MACE-MPA-0 (machine-learned potential) predicts that Si (Ia-3) (+1.5% uniaxial strain along [001]) has a lowest Γ-point phonon frequency excluding acoustic modes (imaginary reported as negative) of 116.2 cm-1. DFT-r2SCAN gives ThSi (Fm-3m) an enthalpy of formation of -0.71 eV/atom. When ThSi (Pnma) is measured, the formation enthalpy is -126 kJ/mol (298 K). HISS predicts that a neutral missing Si atom (site 11 of 11) in GeSi11C2 (Cm) (28-atom cell) has an electronic density of states near the Fermi level (within about 0.4 eV) of 0.072 states/eV per atom. DFT-PBEsol gives BaCaAg2SeTeF2 (Imm2) a mean atomic volume of 21.1 Å³ per atom. r2SCAN+rVV10 predicts that Ba2MnAs2 (Ibam) (at 600 K) has a κph ∥ a of 0.87 W/m·K, a κL along b of 0.72 W/m·K and a lattice thermal conductivity along the c axis of 1.3 W/m·K. DFT-HSE06 predicts that BaPb2Zr3O9 (C2) has a volumetric mass density of 7.298 g/cm3, an average nearest-neighbour interatomic distance of 2.135 Å, an a-axis lattice constant of 10.21 Å, a unit cell dimension b of 5.986 Å, a lattice constant c of 7.219 Å and an interaxial angle β in the conventional cell of 90.12 deg. r2SCAN + spin-orbit coupling predicts that conduction electrons in pyrochlore Tb2Ti2O7 has a largest ratio of power factor to scattering time at 300 K of 13 ×10¹⁰ W/(m K² s), a largest ratio of power factor to scattering time at 600 K of 30 ×10¹⁰ W/(m K² s) and a largest ratio of power factor to scattering time at 900 K of 35 ×10¹⁰ W/(m K² s). DFT-r2SCAN gives Sr2Au6In (P-3m1) a size of the In NMR quadrupolar coupling CQ of 23.4 MHz and an In NQR frequency ν_NQR (highest line) of 3.90 MHz.